Simulation summary

Cu₃V (Fm-3m)
functional: DFT (LDA)
conventional cell volume: 183.0 Å³
number of formula units Z: 4
volume per atom: 11.44 Å³

MgRbHBr₂ (Pmmm)
functional: MACE-MPA-0 (machine-learned potential)
unit cell volume (5 atoms): 125.8 Å³
volume per atom: 25.15 Å³

B20 MnSi
functional: optB86b-vdW
volume of the unit cell: 91.28 Å³
number of atoms in the cell: 8

Cs3Pm(PO4)2 (P-3m1)
functional: DFT-r2SCAN
unit cell volume (14 atoms): 256.9 Å³
volume per atom: 18.35 Å³

ErBr₃ (R-3)
functional: optB86b-vdW
cell volume (hexagonal axes): 798.2 Å³
number of atoms in the cell: 24

Hg₄SSe₂Te (P4/mmm)
functional: PET-OMat-S (machine-learned potential)
unit-cell volume: 202.4 Å³
number of atoms in the cell: 8

Al₅N₂Sb₃ (Cm)
functional: DFT-PBEsol
unit cell volume: 387.8 Å³
number of atoms in the cell: 20

V₂Cd₂O₇ (C2/m)
functional: PET-OMat-S (machine-learned potential)
unit cell volume: 327.4 Å³
number of formula units Z: 2

La₂H₄Se (P-3m1)
functional: DFT-r2SCAN
cell volume: 106.4 Å³
number of atoms in the cell: 7

SnZn₂Se₂Te (I4/mmm)
functional: DFT (LDA)
cell volume V: 268.6 Å³
number of formula units Z: 2

PbLi₂MgS₄ (I-42m)
functional: PBEsol+D3(BJ)
unit cell volume: 348.4 Å³
number of atoms in the cell: 16
volume per atom: 21.77 Å³

AlTl₂RbF₆ (Fm-3m)
functional: DFT-r2SCAN
volume of the conventional unit cell: 694.0 Å³
number of atoms in the cell: 40

WYO₄Cl (C2/m)
functional: DFT-r2SCAN
unit cell volume: 487.8 Å³
number of atoms in the cell: 28

H2BiSbS4 (Cm)
functional: vdW-DF3-opt1
volume of the conventional unit cell: 356.6 Å³
number of atoms in the cell: 16
volume per atom: 22.29 Å³

N₂S₃O (Cc)
functional: r2SCAN+D3(BJ)
unit cell volume: 439.8 Å³
number of atoms in the cell: 24
volume per atom: 18.32 Å³

Cu₂SiS₃ (Cmc2₁)
functional: HSE06+D3
volume of the conventional unit cell: 409.4 Å³
number of atoms in the cell: 24